cesium cobalt fluoride Cs₇Co₄F₁₅ in P2₁/c / r2SCAN+U / energy above hull: 0.0 meV/atom / density: 4.80 g/cm³
Pa2PoO7 in R-3m / r²SCAN / energy above hull: 25 meV/atom / cohesive energy: 6.48 eV/atom / density: 9.61 g/cm³ / formation energy with spin-orbit coupling: -2.940 eV/atom
MgNb₂Co₃Bi₃ intermetallic in Cc / r²SCAN / energy above hull: 68 meV/atom / cohesive energy: 4.00 eV/atom / density: 10.03 g/cm³ / formation energy with spin-orbit coupling: -0.001 eV/atom
potassium calcium plutonium bromide KCa₂PuBr₈ in P2/m / r2SCAN+rVV10 / energy above hull: 60 meV/atom / cohesive energy: 3.82 eV/atom / density: 4.05 g/cm³ / formation energy with spin-orbit coupling: -2.073 eV/atom
SbH3C2O4F6 in Cc / r2SCAN+rVV10 / energy above hull: 72 meV/atom / cohesive energy: 4.33 eV/atom / density: 3.13 g/cm³ / formation energy with spin-orbit coupling: -1.709 eV/atom
Bi2NiSnO6 in P21/c / r2SCAN+U / energy above hull: 61 meV/atom / density: 9.05 g/cm³ / formation energy with spin-orbit coupling: -1.379 eV/atom
C12H9BrCl3NO in P-1 / r2SCAN+rVV10 / energy above hull: 266 meV/atom / cohesive energy: 4.83 eV/atom / density: 1.83 g/cm³
NbVCo2Si2 in Pm / r²SCAN / energy above hull: 56 meV/atom / cohesive energy: 5.54 eV/atom / density: 6.36 g/cm³